Computed values

Ni4CuAl3 (Pmmm)
functional: HSE03
volume of the unit cell (Z = 1): 92.80 Å³

monoclinic Al2RbCsS4 (C2, No. 5)
functional: r²SCAN
volume of the unit cell: 481.0 Å³
number of formula units Z: 2

GeSn3O8 (C2/m)
functional: GGA-PBE
unit cell volume (24 atoms): 290.3 Å³

tetragonal MoNb7Ti4 (I4/mmm, No. 139)
functional: BEEF-vdW
unit cell volume (24 atoms): 420.1 Å³

monoclinic Ta2Zr4SiC4 (C2/m, No. 12)
functional: GGA-PBEsol
cell volume V (Z = 2): 313.7 Å³

tetragonal In3Ag (P4/mmm, No. 123)
functional: SG4
unit-cell volume: 89.60 Å³
number of atoms in the cell: 4

CsCd2Cl5 (Cmcm)
functional: r2SCAN+rVV10
unit-cell volume: 880.6 Å³
number of atoms in the cell: 32

orthorhombic WMg (Cmmm, No. 65)
functional: PET-OMat-S (machine-learned potential)
unit cell volume (Z = 2): 68.44 Å³

orthorhombic SbTeBr (Pnma, No. 62)
functional: r2SCAN+rVV10
cell volume (12 atoms): 393.1 Å³
volume per atom: 32.76 Å³

monoclinic V2CdF12 (P21, No. 4)
functional: r2SCAN+U+rVV10
unit cell volume (30 atoms): 383.4 Å³

rhombohedral AlScLuYO6 (R3, No. 146)
functional: MACE-MPA-0 (machine-learned potential)
unit cell volume (hexagonal axes): 367.0 Å³
number of atoms in the cell: 30
volume per atom: 12.23 Å³

monoclinic LaCBr (C2/m, No. 12)
functional: GGA-PBEsol
cell volume (12 atoms): 304.7 Å³
volume per atom: 25.39 Å³